Formula	Functional	Remark	κ_AF at 600 K [W/m-K]
a-Si₀.₇₉Al₀.₂₁O₁.₂₁₉N₀.₄₅₁	r2SCAN+rVV10	a learned potential made the glass; this method failed its lab check; its conductivities tend to be low	1.26